Simulation summary

Crystal & Symmetry & Theory & Result \\
\hline
double perovskite strontium copper tellurate & - & HSE & total spin moment per formula unit 0.00 μB \\
SrCePd$_{2}$Sb$_{2}$ & P$\bar{3}$m1 & r2SCAN+rVV10 & magnetic moment 0.80 μB per formula unit \\